DFT results

CaBi2O4 (space group P42/mbc)
functional: r2SCAN
magnetic moment: 0.00 μB/formula unit

TiNi7 (space group P-6m2)
functional: PBEsol
magnetic moment per formula unit: 1.28 μB

vacancy-ordered double perovskite Rb2PdBr6 (space group Fm-3m)
functional: HSEsol
magnetic moment per formula unit: 0.00 μB

monoclinic Gd2Zn2O5 (space group Pm)
functional: r2SCAN
remark: the magnetic order is undecided
magnetic moment per formula unit: 1.75 μB

hexagonal TaP (tantalum phosphide) (space group P-6m2)
functional: PBE
net magnetic moment: 0.00 μB/formula unit

Co2NiAgAl4 (space group Pmm2)
functional: r2SCAN
remark: another spin order may be lower
magnetic moment: 1.76 μB per formula unit

trigonal ScBr2 (space group P-3m1)
functional: r2SCAN+rVV10
total spin moment per formula unit: 0.00 μB

CuGa3P2Se2 (space group P-4m2)
functional: r2SCAN
net magnetic moment per formula unit: 0.00 μB

β-nickel hydride
functional: PBEsol
total spin moment per formula unit: 0.00 μB

orthorhombic Ca2AlGe2 (space group Immm)
functional: r2SCAN
total spin moment: 0.00 μB per formula unit

ZrTiCu (space group I4mm)
functional: r2SCAN
total spin moment: 0.00 μB per formula unit

monoclinic GeSiS3 (space group P2_1/c)
functional: r2SCAN+rVV10
magnetic moment per formula unit: 0.00 μB